[PET-OMat-S (machine-learned potential)] Au₂SnSb (R3̄m, no. 166), (112̄0) in-plane biaxial strain of -1.5%: lowest q = 0 optical phonon frequency ν_opt (minus sign if imaginary) = 67.70 cm^-1
[r2SCAN+rVV10] C28H28Cl6Fe2N4O2S2 (P-1): energy above the convex hull = 320 meV/atom, cohesive energy (E_coh) = 4.70 eV per atom, mass per unit volume = 1.77 g/cc
[DFT (r2SCAN)] Ca₃Pa₂ZrN₆ (C2/m, no. 12): lightness in the CIE L*a*b* color space = 52, CIE a* = -6, CIELAB b* = -7, metric chroma C*ab = 10
[r2SCAN+rVV10 with HSE06 band edges] Pca2₁ HfO₂(100) covered by Fm3̄m Ni(100) (remark: this method failed a lab check: a barrier's change between two metals on one substrate): n-type barrier height = 1.73 eV, p-type barrier height = 4.31 eV [measured: Ni on HfO2: Schottky barrier for electrons = 3.4 eV (ALD film on (100) Si, internal photoemission)]
[DFT (r2SCAN)] U4Ru7As6 (Im-3m): average Bader volume per U atom = 18.3 Å³, average Bader volume per Ru atom = 16.3 Å³, average Bader volume per As atom = 17.3 Å³
[DFT (r2SCAN)] cubic double perovskite Sr2CdWO6 (Fm-3m): strontium electric field gradient (Vzz) = 0.00 ×10²¹ V/m², cadmium electric field gradient (Vzz) = 0.00 ×10²¹ V/m², tungsten electric field gradient (Vzz) = 0.00 ×10²¹ V/m², oxygen electric field gradient (Vzz) = 1.49 ×10²¹ V/m², η of the EFG at O = 0.00, magnitude of CQ(O) = 0.922 MHz
[r2SCAN+D4] Hf₂Bi (I4/mmm, no. 139): mass per unit volume = 13.40 g/cc, signed distance to the hull of all other phases (positive above) = 77 meV/atom, density of states at the Fermi energy = 0.82 per eV per atom
[DFT (r2SCAN)] Sr₈Ag₂Au (C2/m, no. 12): average volume per atom = 44.7 A^3/atom
[DFT (r2SCAN)] AlAsO₄ (Cmmm, no. 65), temp. 300 K: κL along a in a single 100 nm grain = 24 W m⁻¹ K⁻¹, lattice thermal conductivity along the b axis within a single 100 nm grain = 13 W m⁻¹ K⁻¹, κL along c in a single 100 nm grain = 40 W m⁻¹ K⁻¹
[r2SCAN+rVV10] I4/m Nb₄N₅(100)/P4̄m2 InGaSb₂(001) [zincblende (100)] interface: minimum distance across the interface d_min = 1.95 angstrom, dipole-induced potential shift at the interface = -1.13 eV
[HSE06+D3] zincblende BeTe: net spin moment = 0.00 Bohr magnetons per atom
[DFT (r2SCAN)] GdMgCu (P-62m): orbital-resolved DOS at EF for Gd 5d (eV⁻¹ per Gd atom) = 1.40, orbital-resolved DOS at EF for Gd 4f (eV⁻¹ per Gd atom) = 0.050, orbital-resolved DOS at EF for Cu 3d (eV⁻¹ per Cu atom) = 0.095
[r2SCAN+rVV10] C13H14Co (Pc): C44 = 8.3 GPa, C55 = 10.0 GPa, C66 = 6.3 GPa, C15 = 2.1 GPa, C25 = 4.9 GPa, C35 = -1.5 GPa
[DFT (r2SCAN)] Sc₂Ti₃Ga₄ (P2₁/c, no. 14): formation energy per atom = -0.58 eV per atom
[r2SCAN with spin–orbit coupling] TiFe₁₄Ge (Cmmm, no. 65): κ (magnetic hardness) = 0.21, spin magnetization μ₀M = 2.07 T
[DFT (r2SCAN)] AgNi4Zn5 (P4/mmm): phonon-limited basal-plane resistivity at 300 K = 6.083 micro-ohm cm, 300 K lattice-scattering resistivity along c = 4.195 micro-ohm cm, electron-phonon coupling constant λ = 0.176, electronic MFP λe (T = 300 K) = 22.32 nm
[DFT (r2SCAN)] La₄O₄Se₂S (Amm2, no. 38), temp. 300 K: cubic anharmonic force as a percentage of the harmonic force at classical thermal displacements = 15, percent 4-phonon contribution to τ⁻¹ of heat-carrying phonons = 6, coherence contribution to lattice thermal conductivity in percent = 6
[DFT (r2SCAN)] MgZn7O8 (Cm), Zn 2p core level, reference: zinc, in space group 194: electron binding energy with the valence band edge Ev taken as zero = 1019.85 eV, shift in binding energy = -1.95 eV, initial-state core-level shift = -4.04 eV, relaxation contribution to the binding energy shift = 2.09 eV
[DFT (r2SCAN)] CaMg₂(SO₄)₃ (P6₃/m, no. 176): rigidity modulus = 38.3 GPa, E = 86.5 GPa, ν = 0.13, mass per unit volume = 2.83 g/cc, bulk modulus = 31.4 GPa, AU = 1.0
[DFT (r2SCAN)] Sc4GaSe2S (P2/m): product of resistivity and electron mean free path along the least favourable axis = 23.2 ×10⁻¹⁶ Ω m²
[PBE0] rutile SnO₂ (P4₂/mnm, no. 136), V_O–Hᵢ pair: binding energy Eb (energy released on pairing) for (V_O–Hᵢ)³⁺ formed from V_O²⁺ + Hᵢ⁺ = -0.60 eV
[DFT (PBEsol)] La2RhSe (R-3m) (remark: without LO-TO splitting): highest Γ-point phonon frequency = 154 cm^-1
[DFT (r2SCAN)] Y₇AsS₅ (Cmcm, no. 63): μ0M = 0.026 T, spin polarization at the Fermi level = 3 %
[r2SCAN+rVV10] TlEuS2 (R-3m): product of resistivity and electron mean free path along the least favourable axis = 196 ×10⁻¹⁶ Ω m²
[DFT (r2SCAN)] MnCo6Al5 (P-3m1) (remark: the magnetic order is undecided): net spin moment = 0.00 Bohr magnetons per atom
[DFT (r2SCAN)] Sc₄IrAl (F4̄3m, no. 216): interstitial electron count per f.u. = 0.11
[DFT (r2SCAN)] La₄Ni₂C₅ (Pmm2, no. 25): product of resistivity and electron mean free path along the least favourable axis = 47.2 ×10⁻¹⁶ Ω m²
[DFT (r2SCAN)] langbeinite-type K₂Mg₂Be₃F₁₂: conduction-band density-of-states effective mass = 0.60 m0, 300 K effective density of conduction-band states NC = 1.2e+19 per cm³, CB1–CB2 separation = 1.31 eV, effective mass of holes = 33 m0, hole DOS mass mdh = 22 m0, VB effective density of states at 300 K = 2.5e+21 per cm³
[r2SCAN with independent particles and G0W0's gap] Sr₂TmNbO₆ (Imm2, no. 44), gap: G0W0, wavelength: 193, thickness: 500: variation of the optical absorption onset with polarisation = 0.22 eV, α at λ = 193 nm = 29.85 per μm, photovoltaic efficiency limit for an absorber thickness of 500 nm = 0.0 %, ε∞ (IPA) = 3.81, Abbe value = 38.6
[hybrid DFT (HSE06)] BaTiN₂ (P4/nmm, no. 129): calculated direct band gap = 1.99 eV
[r2SCAN with HSE06 band edges] SrCa₂O₃ (P3̄m1, no. 164), Hᵢ center, growth conditions giving the lowest defect formation energy: formation energy at the VBM for charge state +1 = -1.23 eV, formation energy at the VBM for charge state -1 = 5.67 eV
[r2SCAN+rVV10] GaSnTaS5 (P21/c): net spin moment = 0.00 Bohr magnetons per atom